DFT results

We ran harmonic phonons (r2SCAN+U, with PBEsol+U's Born charges) on Ba3FeSbO7 [Cmcm] and found that its ω_upper/ω_lower of the lowest-lying phonon gap (r2SCAN+U, 1 if none) is 1.04, its phonon zero-point energy EZP from r2SCAN with a Hubbard U correction is 52.8 meV atom⁻¹, its vibrational contribution to the entropy at T = 298 K from r2SCAN with a Hubbard U correction is 290 J/(mol K) and its harmonic isochoric heat capacity at 298 K from r2SCAN with a Hubbard U correction is 250 J/(mol K).
When ordered Ta0.5Nb0.5W0.5Mo0.5 [F-43m] is calculated with GGA-PBEsol, the lowest optical phonon frequency at Γ (imaginary shown as negative) is 175.1 1/cm, the direction-averaged CLTE at 300 K is 5.466 10⁻⁶/K, the macroscopic Grüneisen parameter at 300 K is 1.691, the Cp (300 K) is 48.22 J/(mol K) and the S_298.15 is 63.52 J/(mol K).
We ran r²SCAN on Ni2Sc3B2N3 [I4/mmm] and found that its energy above hull (E_hull) is 27 meV atom⁻¹, its cohesive energy (E_coh) is 6.22 eV/atom, its N(EF) is 0.31 per eV per atom, its γ_band is 7.3 mJ/(mol K²) and its mass density is 5.07 g/cc.
We ran r²SCAN on FeSn2 and found that its ΔV/V on formation from the elements is -13.2 %, its energy of formation ΔEf is 17.88 kJ/mol and its energy above competing phases is 18.0 kJ/mol.
We ran r2SCAN+rVV10 on Ag2SbTe2 [P-1] and found that its energy above hull (E_hull) is 80 meV atom⁻¹, its cohesive energy (E_coh) is 2.84 eV/atom, its N(EF) is 0.009 per eV per atom, its γ_band is 0.10 mJ/(mol K²), its mass density is 7.00 g/cc and its formation energy with SOC is -0.008 eV/atom.
We ran r²SCAN on Ca2Rh3CuAs4 [P-4m2] and found that its energy above hull (E_hull) is 106 meV atom⁻¹, its cohesive energy (E_coh) is 4.32 eV/atom, its N(EF) is 0.55 per eV per atom, its γ_band is 13.0 mJ/(mol K²) and its mass density is 6.93 g/cc.
We ran r2SCAN+U on BaPuO2 [R-3m] and found that its energy above hull (E_hull) is 57 meV atom⁻¹, its N(EF) is 0.32 per eV per atom, its γ_band is 3.04 mJ/(mol K²), its mass density is 9.52 g/cc and its DOS at the Fermi level (SOC included) is 0.31 per eV per atom.
We ran PBEsol+DMFT on gamma-titanium aluminide (TiAl) [P4/mmm] and found that its Sommerfeld coefficient γ is 5.800 mJ/(mol K²).
We ran r²SCAN on Fe4RuIr3 [I4/mmm] and found that its energy above hull (E_hull) is 7 meV atom⁻¹, its cohesive energy (E_coh) is 5.95 eV/atom, its N(EF) is 0.30 per eV per atom, its γ_band is 5.68 mJ/(mol K²), its mass density is 14.11 g/cc and its formation energy with SOC is -0.153 eV/atom.
We ran r²SCAN on Ti2Fe [Cmcm] and found that its energy above hull (E_hull) is 34 meV atom⁻¹, its cohesive energy (E_coh) is 4.80 eV/atom, its N(EF) is 0.71 per eV per atom, its γ_band is 5.04 mJ/(mol K²) and its mass density is 5.83 g/cc.
When Ir2Ni12CuAg [Cmmm] is calculated with PBEsol+DMFT, the Sommerfeld coefficient γ is 143.36 mJ/(mol K²).
When Ca2InSi2 [P4/mbm] is calculated with r²SCAN, the energy above hull (E_hull) is 58 meV atom⁻¹, the cohesive energy (E_coh) is 3.67 eV/atom, the N(EF) is 0.32 per eV per atom, the γ_band is 3.80 mJ/(mol K²) and the mass density is 3.61 g/cc.
We ran r²SCAN on L10 NiPd and found that its energy above hull (E_hull) is 50 meV atom⁻¹, its cohesive energy (E_coh) is 4.34 eV/atom, its N(EF) is 1.29 per eV per atom, its γ_band is 6.10 mJ/(mol K²) and its mass density is 10.63 g/cc.
When Mg16Cr7PN24 [Pm] is calculated with harmonic phonons (r2SCAN, with PBEsol+U's Born charges), the first phonon band gap edge ratio from r2SCAN (upper/lower, 1 when there is no gap) is 1.02, the r2SCAN-calculated energy of zero-point motion is 81.1 meV atom⁻¹, the vibrational contribution to the entropy at 298 K using the r²SCAN functional is 701 J/(mol K) and the harmonic vibrational heat capacity at 298 K calculated with r2SCAN is 830 J/(mol K).
When SrNbO3 [Cmcm] is calculated with r²SCAN, the energy above hull (E_hull) is 89 meV atom⁻¹, the cohesive energy (E_coh) is 6.36 eV/atom, the N(EF) is 0.21 per eV per atom, the γ_band is 2.45 mJ/(mol K²) and the mass density is 5.58 g/cc.
We ran PBEsol+DMFT on β-manganese monoboride (MnB) (+2% biaxial strain in the (100) plane) and found that its Sommerfeld coefficient γ is 24.98 mJ/(mol K²). Experiment gives unstrained MnB (Pnma) a Sommerfeld coefficient of 5.48 mJ/(mol K²).